Simulation summary

PBE gives rubidium hexafluoroantimonate [I4<sub>1</sub>, tetragonal] an E<sub>form</sub> of -2.5 eV per atom. r2SCAN predicts that AsPO4 [P21] has an E<sub>form</sub> of -1.9 eV per atom. r2SCAN predicts that AlLiPt<sub>2</sub> [I4/mmm, tetragonal] has an E<sub>form</sub> of -1.0 eV per atom. r2SCAN+rVV10 predicts that Ge<sub>6</sub>Si [R-3, rhombohedral] has an E<sub>form</sub> of 0.0 eV per atom. LDA gives InN<sub>2</sub>Sc [I-42d, tetragonal] an E<sub>form</sub> of -1.1 eV per atom. r2SCAN+rVV10 gives BiSbSe2S [P3m1] an E<sub>form</sub> of -0.3 eV per atom. r2SCAN+U predicts that Cr<sub>2</sub>FO<sub>3</sub> [Pc, monoclinic] has an E<sub>form</sub> of -2.3 eV per atom. r2SCAN+rVV10 predicts that CsNbS3 [Cmc21] has an E<sub>form</sub> of -1.3 eV per atom. r2SCAN predicts that Be<sub>2</sub>CoCu [P4/mmm, tetragonal] has an E<sub>form</sub> of -0.2 eV per atom. HSE06 gives GaLuO<sub>3</sub> [R3c, rhombohedral] an E<sub>form</sub> of -2.8 eV per atom. r2SCAN predicts that BC<sub>4</sub>CoN<sub>4</sub> [P4<sub>2</sub>/mmc, tetragonal] has an E<sub>form</sub> of 0.2 eV per atom. r2SCAN+rVV10 gives Cu<sub>2</sub>Si<sub>2</sub>Ti [I4/mmm, tetragonal] an E<sub>form</sub> of -0.3 eV per atom. r2SCAN gives zinc-blende tantalum mononitride [F-43m, cubic] an E<sub>form</sub> of -0.8 eV per atom. In experiments on TaN (hexagonal), the formation enthalpy is -251 kJ/mol (298 K). r2SCAN gives Cs<sub>2</sub>F<sub>6</sub>PbSn [Fm-3m, cubic] an E<sub>form</sub> of -2.6 eV per atom. PBE gives CsFeP [P4/nmm, tetragonal] an E<sub>form</sub> of -0.4 eV per atom. PBE gives HLiNa<sub>2</sub>Se<sub>2</sub> [R3m, rhombohedral] an E<sub>form</sub> of -0.8 eV per atom.